{"formula": "Rh2GaAl", "sg": "Fm-3m", "xc": "r²SCAN", "reflectance (450 nm) [%]": 45, "reflectance (550 nm) [%]": 41, "reflectance (633 nm) [%]": 45, "reflectance (650 nm) [%]": 46}
{"formula": "Ge₂HfPt₄Sc", "sg": "Amm2", "xc": "r²SCAN", "colour CIELAB (L*)": 76, "colour CIELAB (a*)": -2, "colour CIELAB (b*)": 0.00, "colour CIELAB (C*)": 2}
{"formula": "monoclinic HfO2", "sg": "P21/c", "case": "In on Hf's site next to Y on Hf's site", "xc": "r²SCAN", "metastable transition level above valence band (-1/-2) [eV]": 0.24}
{"formula": "Cu2MgSiSe2S2", "sg": "Fmm2", "xc": "r²SCAN", "volume [Å³ per atom]": 20}
{"formula": "AsCFeLi₂O₇", "sg": "P2₁/m", "xc": "r2SCAN+U", "field gradient Vzz (C) [×10²¹ V/m²]": 3.19, "field gradient's asymmetry (C)": 0.27, "field gradient Vzz (As) [×10²¹ V/m²]": 2.63, "field gradient's asymmetry (As)": 0.41, "quadrupole coupling size (As) [MHz]": 19.8, "highest NQR line (As) [MHz]": 10.1}
{"formula": "Ag₃Mg₂Zn₂", "sg": "C2/m", "xc": "r²SCAN", "quadrupole coupling size (Zn) [MHz]": 2.35, "highest NQR line (Zn) [MHz]": 0.699}
{"formula": "Al₂BiP", "sg": "I4̄2d", "xc": "r2SCAN+rVV10", "formation energy [eV per atom]": -0.3}
{"formula": "MgSn₂Sr", "sg": "P4/mmm", "xc": "r²SCAN", "electrons per atom (filled shells, Sn 5s)": 1.7, "band centre from the Fermi level (filled shells, Sn 5s) [eV]": -7.01, "electrons per atom (filled shells, Sn 5p)": 3.3, "band centre from the Fermi level (filled shells, Sn 5p) [eV]": -2.10}